Simulation summary

1. tetragonal In2AsP (I-42d): derived from AMSET without the carriers' screening of phonons (r2SCAN's bands fitted to HSE06's, with spin-orbit coupling), and from the phonons' Boltzmann equation (r2SCAN+rVV10) peak figure of merit with holes at 600 K for the lattice scaled from 300 K 0.132
2. Pd2Al, (001)-oriented slab, thickness ~15 Å, Ag replacing the outermost Pd atoms: vdW-DF3-opt1 calculated band gap 0.00 eV
3. InSn2Sb (I-42d): r2SCAN+rVV10 shear modulus 21.0 GPa, Young's modulus 54.0 GPa, Poisson ratio 0.29, density 5.59 g/cm³, hydrostatic bulk modulus 42.2 GPa, universal anisotropy index 0.57
4. RbCdP (P4/nmm), on the lattice of KCdP: r²SCAN mean distance to the nearest neighbour 2.939 Å, mean distance from the Rb site to its 13 nearest neighbours 3.592 Å
5. Sm2SiO4Te (Pbcm): r²SCAN vibrational free energy (50 K) 65 meV/atom, vibrational free energy (100 K) 62 meV/atom, vibrational free energy (200 K) 50 meV/atom, vibrational free energy (298 K) 30 meV/atom, vibrational free energy (600 K) -69 meV/atom, vibrational free energy (1000 K) -255 meV/atom
6. orthorhombic In3TlAl2Sb6 (Pmm2): PET-MAD-S 1.6 (machine-learned potential) energy of formation -0.18 eV/atom
7. Ga2Te2Se (Cc): r2SCAN+rVV10 elastic constant (C46) 0.5 GPa
8. cubic Hf2PdGa (Fm-3m): r2SCAN+SOC (remark: doubtful) mean Fermi velocity 2.243 10⁵ m/s
9. orthorhombic CaCu2Zn10 (Fmmm): r²SCAN resistivity times mean free path along worst axis 12.2 ×10⁻¹⁶ Ω m²
10. cubic Zr4Pt7Ge6 (Im-3m), pressure: 2.5 GPa: LAK density of states within about 0.4 eV of the Fermi level 0.693 states/eV per atom
11. tetragonal W2NiB2 (P4/mbm): r²SCAN resistivity times mean free path along worst axis 13.4 ×10⁻¹⁶ Ω m²
12. tetragonal Sn2O(SO4) (P-42_1c): r²SCAN largest shear thickness coupling k2 0.9 %, largest clamped film e31f 0.18 C/m², largest harvesting figure 0.22 GPa
13. Ti2VB4 (Immm): r²SCAN states at the Fermi level 0.35 per eV per atom
14. Cr(110) on Ga2O3(01−12) (corundum structure): r2SCAN+rVV10 with HSE06 band edges electron barrier 0.69 eV
15. cubic OsSe2 (Pa-3): r²SCAN shear modulus 118 GPa, Young's modulus 289 GPa, Poisson ratio 0.22, density 10.8 g/cm³, hydrostatic bulk modulus 172 GPa, universal anisotropy index 0.27
16. trigonal BaBiSbO6 (P-31c), Vac_O: r2SCAN with HSE06 band edges (remark: further charges may be stable) emission width at 300 K (electron capture at charge +2) 0.61 eV
17. monoclinic Mn2VO6 (P2_1/c): r2SCAN+U volume 9.5 Å³/atom
18. tetragonal La2Ir3GaAl4 (P-4m2): r²SCAN colour CIELAB (L*) 77, colour CIELAB (a*) 3, colour CIELAB (b*) -4, colour CIELAB (C*) 5
19. orthorhombic Y2CoCu (Amm2): r²SCAN (remark: metallic, and in good metals electrons carry most of the heat) bulk over shear modulus 2.72, longitudinal sound speed 4.11 km/s, transverse sound speed 2.04 km/s, mean sound speed 2.29 km/s, Debye temperature 247 K, minimum lattice thermal conductivity 0.60 W/(m K)
20. orthorhombic Ba7Sn3O2 (Cmmm): r²SCAN states at Fermi level with spin-orbit coupling 0.22 per eV per atom
21. monoclinic Li6I5Br (C2/m): r2SCAN+rVV10 volume 25.5 Å³/atom
22. C11H11CuN3O8 (P-1): HSE sizes of the largest moments within atomic spheres (Cu) 0.77 μB
23. Cs3CdBr6 (Cmc21): r2SCAN+rVV10 nearest neighbours (Cd–Br) 2.60 Å, nearest neighbours (Br–Br) 2.91 Å, nearest neighbours (Cs–Br) 3.40 Å
24. Ga4Sb3As (P-43m), As on Ga's site: HSE (remark: further charges may be stable) transition level above valence band (+2/+1) 0.10 eV, transition level below conduction band (+2/+1) 0.37 eV, transition level above valence band (+1/0) 0.42 eV, transition level below conduction band (+1/0) 0.05 eV
25. tetragonal RbMg4AsP2 (P4/mmm): r2SCAN+rVV10 energy above hull 37 meV/atom, cohesive energy 3.07 eV/atom, density 2.69 g/cm³
26. monoclinic LiAg2IrF8 (P2/m): r2SCAN+rVV10 energy above hull 53 meV/atom, cohesive energy 3.64 eV/atom, density 5.72 g/cm³, formation energy with spin-orbit coupling -1.770 eV/atom
27. orthorhombic MgCoNi (Imma): r²SCAN volume 13.2 Å³/atom
28. orthorhombic NbNiAs (Pnma): r²SCAN elastic constant (C11) 301 GPa, elastic constant (C12) 163 GPa, elastic constant (C13) 129 GPa, elastic constant (C22) 307 GPa, elastic constant (C23) 171 GPa, elastic constant (C33) 285 GPa
29. rock-salt YN (Fm-3m), biaxial ε∥ = -1.5%, (111) plane: WC energy relative to the unstrained cell 8.074 meV/atom, mean in-plane stress, positive in tension -6.053 GPa
30. Y4CoAu3 (P4/mmm): r²SCAN states at the Fermi level per eV per atom of its element (Y 4d) 0.61, states at the Fermi level per eV per atom of its element (Co 3d) 0.29, states at the Fermi level per eV per atom of its element (Au 5d) 0.078
31. Ti2VTe4 (C2/m): r2SCAN+rVV10 net moment 0.14 μB/atom
32. cubic NiGaAs (F-43m): r²SCAN shear modulus 35.1 GPa, Young's modulus 96.2 GPa, Poisson ratio 0.37, density 7.37 g/cm³, hydrostatic bulk modulus 122 GPa, universal anisotropy index 0.14